Simulation summary

Calculations on BiCsGeS4 in P21/c with r²SCAN+rVV10 yield an elastic constant (C44) of 10.1 GPa, an elastic constant (C55) of 8.5 GPa, an elastic constant (C66) of 13.8 GPa, an elastic constant (C15) of 8.6 GPa, an elastic constant (C25) of -1.6 GPa and an elastic constant (C35) of -1.1 GPa.

With r2SCAN, we obtain for Pt3Ag2O8 in C2/m an elastic constant (C46) of -6.0 GPa.